At the r2SCAN with HSE06 band edges level, interstitial Be in SrBe3O4 (space group P-62c) shows a N_unpaired (q = +2) of 0.00, a N_unpaired (q = +1) of 1, a N_unpaired (q = 0) of 0.00 and a N_unpaired (q = -1) of 1.

According to r2SCAN with HSE06 band edges, silver replacing cadmium in rhombohedral cadmium cyanamide (CdCN₂) (space group #166) (remark: further charges may be stable) has a N_unpaired (q = 0) of 1 and a N_unpaired (q = -1) of 0.00.

At the r2SCAN with HSE06 band edges level, Zn on Li's site in Li4UO5 (space group I4/m) (remark: further charges may be stable) shows a N_unpaired (q = +1) of 0.00 and a N_unpaired (q = 0) of 1.

At the r2SCAN with HSE06 band edges level, a magnesium interstitial in columbite-type magnesium metavanadate (remark: further charges may be stable) shows a N_unpaired (q = +2) of 0.00 and a N_unpaired (q = +1) of 1.

According to r2SCAN with HSE06 band edges, nitrogen replacing oxygen in triclinic ordered Ga₁.₇₅Al₀.₂₅O₃ (space group #2) (lattice site 2i, frac. coords [0.29, 0.06, 0.28]) has a N_unpaired (q = +1) of 2, a N_unpaired (q = 0) of 1 and a N_unpaired (q = -1) of 0.00.

At the r2SCAN with HSE06 band edges level, sulfur replacing oxygen in rhombohedral CoBO₃ (space group #167) shows a N_unpaired (q = +1) of 1 and a N_unpaired (q = 0) of 0.00.

At the r2SCAN+rVV10 with HSE06 band edges level, La on Ca's site in Ca2Sb2S5 (space group P21/c) (site 4e at 0.33 0.23 0.17) (remark: further charges may be stable) shows a N_unpaired (q = +1) of 0.00 and a N_unpaired (q = 0) of 1.

At the r2SCAN with HSE06 band edges level, silicon replacing aluminum in monoclinic AgAlSeS (space group #9) shows a N_unpaired (q = +1) of 0.00, a N_unpaired (q = 0) of 1 and a N_unpaired (q = -1) of 0.00.

According to r2SCAN with HSE06 band edges, a missing nitrogen atom in monoclinic Y₃ONS₂ (space group #12) (remark: further charges may be stable) has a N_unpaired (q = +3) of 0.00, a N_unpaired (q = +2) of 1 and a N_unpaired (q = +1) of 0.00.

At the r2SCAN+rVV10 with HSE06 band edges level, nitrogen replacing selenium in tetragonal Ag₂InAlSe₄ (space group #82) shows a N_unpaired (q = 0) of 1 and a N_unpaired (q = -1) of 0.00.

At the r2SCAN with HSE06 band edges level, yttrium replacing barium in palmierite-type barium phosphate (3a site at (0, 0, 0)) shows a N_unpaired (q = +1) of 0.00, a N_unpaired (q = 0) of 1, a N_unpaired (q = -1) of 0.00 and a N_unpaired (q = -3) of 0.00.